Simulation summary

[PET-MAD-S 1.6 (machine-learned potential)] hexagonal ScInO3 (#194): cell volume = 127.8 Å³, number of atoms in the cell = 10
[LDA] trigonal CuAgCl6 (#149): cell volume (Z = 1) = 155.5 Å³
[PET-OMAD-S (machine-learned potential)] tetragonal Bi2Ni2ScY (#115): cell volume = 124.1 Å³, number of formula units Z = 1, volume per atom = 20.69 Å³
[r2SCAN+rVV10] triclinic Cr2MgF12 (#2): cell volume = 176.4 Å³, number of atoms in the cell = 15
[PBE] La3Ru6Fe2C6 (Fmmm): cell volume (68 atoms) = 870.4 Å³, volume per atom = 12.80 Å³
[rVV10] NaCl-type thorium monosulfide: cell volume (8 atoms) = 192.3 Å³
[SevenNet-l3i5 (machine-learned potential)] tetragonal Lu2La2SiGeO (#107): cell volume = 324.8 Å³, number of atoms in the cell = 14
[r2SCAN] Sr2Pd3Sn2 (C2/m): cell volume = 345.2 Å³, number of formula units Z = 2, volume per atom = 24.66 Å³
[MACE-MPA-0 (machine-learned potential)] tetragonal NiRu2Hf3 (#123): cell volume = 100.4 Å³, number of formula units Z = 1, volume per atom = 16.74 Å³
[PBE] cubic Laves phase LaAl2 (Fd-3m): cell volume = 541.0 Å³, number of formula units Z = 8, volume per atom = 22.54 Å³
[r2SCAN] GeSb (R3m): cell volume (hexagonal axes, 18 atoms) = 494.8 Å³
[MACE-MPA-0 (machine-learned potential)] tetragonal Sc2BC2 (#139): cell volume (Z = 2) = 116.7 Å³
[r2SCAN] orthorhombic CoGe3 (#64): cell volume = 496.0 Å³, number of atoms in the cell = 32
[MS-B86bl] cubic Ge6SiO8 (#216): cell volume = 1012 Å³, number of formula units Z = 4
[RPBE] hcp hafnium: cell volume (2 atoms) = 46.36 Å³
[PBEsol] trigonal AlIn5Sb6 (#156): cell volume (12 atoms) = 404.8 Å³, volume per atom = 33.74 Å³